With MACE-MPA-0 (machine-learned potential), we obtain for HgBi2 (space group Fmmm) a volume of the conventional unit cell of 760.0 Å³, a number of formula units Z of 8 and a volume per atom of 31.67 Å³.
With HISS, we obtain for Pb$_3$ZnSe$_4$ (space group I$\bar{4}$2m) a volume of the conventional unit cell (Z = 2) of 555.3 Å³.
With DFT (r2SCAN), we obtain for Hf$_3$Zr$_3$FeBi$_2$ (space group P$\bar{6}$2m) a volume of the conventional unit cell of 197.0 Å³, a number of formula units Z of 1 and a volume per atom of 21.89 Å³.
With DFT (r2SCAN), we obtain for Rh$_2$SnSb (space group Pmn2$_1$) a volume of the conventional unit cell (Z = 2) of 148.2 Å³.
Calculations on NiInSn (space group F$\bar{4}$3m) with LAK yield a volume of the conventional unit cell of 249.6 Å³ and a number of atoms in the cell of 12.
Calculations on ZnGa$_2$SiAsP$_3$ (space group Cm) with hybrid DFT (HSE06) yield a volume of the conventional unit cell (16 atoms) of 325.5 Å³.
Calculations on Al3InP4 (space group P-43m) with DFT (LDA) yield a volume of the conventional unit cell (8 atoms) of 168.8 Å³.
Calculations on LuTaW$_2$B$_8$ (space group P6/mmm) with DFT (r2SCAN) yield a volume of the conventional unit cell (12 atoms) of 111.2 Å³.
With DFT (r2SCAN), we obtain for SrSi$_2$ (space group P6/mmm) a volume of the conventional unit cell (3 atoms) of 68.28 Å³.
With DFT (r2SCAN), we obtain for Tl3VSe4 (space group I-43m) a volume of the conventional unit cell (Z = 2) of 479.0 Å³ and a volume per atom of 29.94 Å³.
Calculations on ordered InAs$_{0.25}$Sb$_{0.75}$ (space group Pmm2) with DFT (PBEsol) yield a volume of the conventional unit cell (8 atoms) of 263.8 Å³.
Calculations on MnNBr (space group P-6m2) with rVV10 (remark: not the ground state) yield a volume of the conventional unit cell of 113.4 Å³, a number of formula units Z of 2 and a volume per atom of 18.90 Å³.
Calculations on Ba2CuSi (space group R3m) with r2SCAN+rVV10 yield a volume of the conventional unit cell (hexagonal axes) of 433.0 Å³ and a number of atoms in the cell of 12.
With PET-OMat-S (machine-learned potential), we obtain for ZrHf$_2$PdSi$_4$ (space group Pm) a volume of the conventional unit cell (8 atoms) of 135.9 Å³ and a volume per atom of 16.98 Å³.
With DFT (r2SCAN), we obtain for AgCdN (space group P6$_3$/mmc) a volume of the conventional unit cell (6 atoms) of 94.95 Å³ and a volume per atom of 15.82 Å³.
With DFT (r2SCAN), we obtain for BaHgSn (space group P6$_3$/mmc) a volume of the conventional unit cell of 205.4 Å³ and a number of formula units Z of 2.